DFT results

formula, space group, system, functional, remark, result, lab value
As4 S7 Sn1, P21/m, -, r²SCAN+rVV10 shifted to the HSE06 gap, -, computed E_onset − Eg 0.28 eV; lowest photon energy with direct absorption coefficient α_dir ≥ 10 μm⁻¹ 2.00 eV; absorption coefficient at 589 nm from direct transitions 12 per μm; photovoltaic efficiency limit of a 0.5 μm film from direct optical transitions 11.6 %, -
rhombohedral Zr3O(10-11)/orthorhombic GeSe(001), -, -, r²SCAN+rVV10, this method failed a lab check: work of separation, work of interfacial separation 2.91 J/m^2, -
cubic BAs, F-43m, -, DFT-PBEsol, -, mean high-frequency relative permittivity 9.872; mean long-wavelength refractive index 3.142; ne − no 0.000, "refractive index = 3.04 (zincblende, at 908 nm)"
tetragonal spinel LiZnNbO4, P4322, -, DFT (r2SCAN), -, electron effective mass 1.10 m₀, -
Ca1 Li1 Np2 O8, Cm, -, r²SCAN+U, -, formation energy -2.80 eV atom⁻¹, -
Ba1 Fe1 O8 P2, C2/m, -, hybrid DFT (HSE06), -, computed energy gap for one spin direction 3.13 eV, -
Cs1 H1 P1 Se3, C2/m, -, r²SCAN+rVV10 shifted to the HSE06 gap, -, computed E_onset − Eg 0.56 eV; lowest photon energy with direct absorption coefficient α_dir ≥ 10 μm⁻¹ 3.34 eV; absorption coefficient at 589 nm from direct transitions 0.00 per μm; photovoltaic efficiency limit of a 0.5 μm film from direct optical transitions 8.2 %, -
Br1 Cl3 Ra2, P-4m2, -, r²SCAN+rVV10, -, valence-band separation Ev1 − Ev2 0.00 eV, -
Be1 Ge1 O3, Cmcm, -, DFT (r2SCAN), -, crystallographic density Dx 4.88 g/cm^3; ΔE vs. competing phases 212 meV per atom; cohesion energy 5.32 eV atom⁻¹, -
Br6 Fr2 Na1 Tb1, Fm-3m, -, r²SCAN+rVV10, 4f levels left out, ΔE_hull 0.0 meV per atom; crystallographic density Dx 5.13 g/cm^3; formation enthalpy with spin-orbit coupling -2.082 eV atom⁻¹, -
Hg4 S1 Te5 Zn2, P3m1, -, PET-OMAD-S (machine-learned potential), -, incompressibility 45 GPa, -
Nb2 Si2 Ti1, P4/mbm, -, DFT-PBEsol, -, lowest zone-center optical phonon frequency (negative if imaginary) 136.8 cm-1; ρph(300 K) in the ab plane 32.26 μΩ-cm; c-axis ρe-ph at 300 K 20.97 μΩ-cm; electron-phonon interaction constant lambda 0.163; electron mean free path λ (300 K) 12.19 nm, -
Ca2 Ga3 Pt4 Sc1, P-4m2, -, DFT (r2SCAN), -, σ_abs/V for a small spherical nanoparticle in water at λ = 400–700 nm 24 μm²/μm³; σ_abs/V for a small spherical nanoparticle in water at λ = 700–1350 nm 5.6 μm²/μm³, -
Ga2 S4 Sb1, I4/m, +0.8% biaxial strain in the (001) plane, MACE-MPA-0 (machine-learned potential), -, lowest zone-center optical phonon frequency (negative if imaginary) -44.17 cm-1, -
Al1 Co1 (11-20) surface, P3m1, 8.0 Å film, HSE03, -, work function Φ 4.17 eV, -
C6H8N2O3, P-1, -, r²SCAN+rVV10 shifted to the HSE06 gap, -, 589 nm refractive index along an indicatrix axis inclined at 36° to b 1.47; principal index of refraction at λ = 589 nm with vibration direction 48° from c 1.74; principal index of refraction at λ = 589 nm with vibration direction 43° from c 1.99, -
Au1 Cu1 La1 Pt1, Cmc21, -, AM05, -, electronic DOS in a window of about ±0.4 eV centered on the Fermi energy 0.398 states/eV per atom, -
As4 Se8 Si1, F-43m, Si antisite on the As site (Si_As), r²SCAN+rVV10 with HSE06 band edges, -, number of unpaired spins in charge state +1 0.00; number of unpaired spins in charge state 0 1; number of unpaired spins in charge state -1 0.00, -
Ce3 Hf2 P6 Sc1, C2/m, -, DFT (r2SCAN), -, absolute value of eQV_zz/h at the hafnium nucleus 218 MHz; Hf NQR frequency ν_NQR (highest line) 46.7 MHz, -
Cl4 Co1 Cs1 K1, P21/m, -, r²SCAN+U+rVV10, -, average volume per atom 29.4 Å³/atom, -
Ag1 In5 Se8, P-42m, "missing In atom (V_In), site 1b at 0.5 0.5 0.5, in the growth that favours it most", r²SCAN+rVV10 with HSE06 band edges, further charges may be stable, E_form (EF at midgap) 1.70 eV, -
Ag1 As1 Ga2 Se2, I-4m2, "C-for-As substitution (C_As), in the growth that favours it most", r²SCAN+rVV10 with HSE06 band edges, -, formation energy E_f of the defect with charge 0 for a Fermi level at the top of the valence band 2.43 eV; formation energy E_f of the defect with charge -1 for a Fermi level at the top of the valence band 2.48 eV, -
K2TiO3, Cmcm, -, DFT (r2SCAN), -, computed Eg 3.98 eV, -
V(110) deposited on rock salt-type BaO(001), -, -, r²SCAN+rVV10 with HSE06 band edges, -, Schottky barrier Φn -0.30 eV, -
Ba2Mg3AuSn4, P-4m2, -, DFT (r2SCAN), -, formation energy -0.54 eV atom⁻¹, -
B6 Co21 Ga2, Fm-3m, -, DFT (r2SCAN), without LO-TO splitting, ω_max(Γ) 576 cm-1, -
Rh1 Sr1 Zn1, P4/nmm, -, DFT (r2SCAN), -, worst-axis resistivity scaling figure of merit ρ0 × λ 30.2 ×10⁻¹⁶ Ω m², -
SbI3Cl8, P-1, -, DFT (LDA), doubtful, mh* (harmonic average over directions) 1.771 m₀, -
Rh3 Si2 Y1, Imma, -, DFT (r2SCAN), -, incompressibility 188 GPa, -
Ir1 Ni1 W2, Pmm2, -3% uniaxial strain along [100], HSE12s, -, electronic DOS in a window of about ±0.2 eV centered on the Fermi energy 0.482 states/eV per atom; mean Fermi velocity ⟨vF⟩ 5.465 10⁵ m/s; strain energy 22.42 meV per atom; axial stress under uniaxial loading (tensile positive) -18.57 GPa, -
Bi1 Rh1 Se1, P213, at 600 K, DFT (r2SCAN), -, frequency at 50% cumulative lattice thermal conductivity 49 cm-1; frequency at 90% cumulative lattice thermal conductivity 93 cm-1, -
Bi2 Hg1 Sn1, R-3m, -, r²SCAN+rVV10, -, average volume per atom 29.7 Å³/atom, -